Compound  Symmetry  Theory  Electron–phonon coupling constant times mean square phonon energy (r2SCAN, including any spin–orbit correction) [meV²]  Logarithmic moment ω_log of the Eliashberg spectral function at the r2SCAN level, after any spin-orbit correction [meV]
Sc5NbN4  C2/m  r2SCAN  409  28.2